Simulation summary

1. O8 Sn3 Ti1 in Immm, No. 71: DFT-PBE volume of the unit cell 291.5 Å³, number of formula units Z 2
2. TiRu2Al3 in Pm: DFT-PBEsol volume of the unit cell (6 atoms) 87.17 Å³
3. S1 Se1 Ti2 in P-6m2, No. 187: DFT-r2SCAN volume of the unit cell 63.76 Å³, number of formula units Z 1, volume per atom 15.94 Å³
4. NiZrN in P4/nmm: DFT-r2SCAN volume of the unit cell 71.52 Å³, number of atoms in the cell 6
5. Co5 Mg1 V4 in P4/mmm, No. 123: SevenNet-0 (machine-learned potential) volume of the unit cell (Z = 1) 126.3 Å³
6. C18H14O2S2 in P-1, No. 2: CHGNet 0.3.0+D3(BJ) (machine-learned potential) volume of the unit cell 360.8 Å³, number of atoms in the cell 36
7. Ga2 N6 Sc1 Y3 in P3m1, No. 156: MACE-MPA-0+D3(BJ) (machine-learned potential) volume of the unit cell 182.4 Å³, number of atoms in the cell 12, volume per atom 15.20 Å³
8. Nb3 Se5 Te1 in Cm, No. 8: r2SCAN+D3(BJ) volume of the unit cell 408.6 Å³, number of formula units Z 2, volume per atom 22.70 Å³
9. SnSSe in Pm: PBE+D3(BJ) volume of the unit cell (Z = 4) 287.6 Å³
10. C6 Mo3 Ta1 Ti4 in P1, No. 1: DFT-r2SCAN volume of the unit cell 162.6 Å³, number of atoms in the cell 14
11. B6 Sc1 Ti3 in Amm2, No. 38: DFT-r2SCAN volume of the unit cell (Z = 2) 195.6 Å³
12. H2 O1 Si1 in P2_1/m, No. 11: DFT-r2SCAN volume of the unit cell (24 atoms) 331.9 Å³
13. Co1 La1 Si3 in I4mm, No. 107: DFT (LDA) volume of the unit cell 161.8 Å³, number of formula units Z 2
14. Mg2ScVO6 in Cc: PET-OMat-S (machine-learned potential) volume of the unit cell (Z = 4) 482.4 Å³
15. Br2 Li4 O1 in Fmmm, No. 69: DFT (LDA) volume of the unit cell (Z = 4) 389.0 Å³
16. BaWO4 in I41/amd: LAK volume of the unit cell 469.1 Å³, number of formula units Z 4
17. Al2 Co1 Cu1 in P4/mmm, No. 123: PET-OMat-S (machine-learned potential) volume of the unit cell 49.76 Å³, number of atoms in the cell 4
18. La3Rh4Si4 in Immm: BEEF-vdW volume of the unit cell (Z = 2) 437.5 Å³
19. Fe3 Pd2 in I4/mmm, No. 139: DFT-PBE volume of the unit cell 133.9 Å³, number of atoms in the cell 10
20. Co1 Ga1 S5 Ta1 in P3m1, No. 156: r2SCAN+rVV10 volume of the unit cell 146.4 Å³, number of atoms in the cell 8
21. cubic Rb3Bi: PET-MAD-S 1.6 (machine-learned potential) volume of the unit cell 718.8 Å³, number of atoms in the cell 16, volume per atom 44.93 Å³
22. O6 Sb1 Sr2 Y1 in Fm-3m, No. 225: r2SCAN+rVV10 volume of the unit cell 568.8 Å³, number of atoms in the cell 40
23. C1 Ge1 Sn2 in P-4m2, No. 115: PET-OMat-S (machine-learned potential) volume of the unit cell 90.58 Å³, number of formula units Z 1
24. SrLaPt2P2 in P-3m1: MS-PBEl volume of the unit cell 130.0 Å³, number of formula units Z 1, volume per atom 21.67 Å³
25. Mo1 W3 in Immm, No. 71: DFT-r2SCAN volume of the unit cell 126.8 Å³, number of formula units Z 2
26. Gd1 Se4 Si1 Tl1 in P2_1, No. 4: r2SCAN+rVV10 volume of the unit cell 382.8 Å³, number of atoms in the cell 14, volume per atom 27.34 Å³
27. Mn1 O6 Sc2 V1 in R3, No. 146: DFT-PBEsol volume of the unit cell (hexagonal axes) 320.3 Å³, number of atoms in the cell 30
28. O1 Te2 Y2 in P-6m2, No. 187: MACE-MPA-0 (machine-learned potential) volume of the unit cell (Z = 1) 139.0 Å³
29. B4 Bi1 Hf4 S1 in P-6m2, No. 187: DFT-r2SCAN volume of the unit cell (10 atoms) 138.9 Å³
30. Hf4Pt4TlInSb2 in I-4: OFR2 volume of the unit cell (24 atoms) 504.7 Å³, volume per atom 21.03 Å³
31. ScV2O6 in Cm: DFT-HSE06 volume of the unit cell 245.2 Å³, number of atoms in the cell 18, volume per atom 13.62 Å³
32. Al1 C4 Ta3 Ti2 in P-6m2, No. 187: DFT-r2SCAN volume of the unit cell (Z = 1) 120.0 Å³